Formula; Space group; Case; Theory; Formation energy [eV per atom]
CsKNb2O6; I4mm; no spin; r2SCAN; -2.69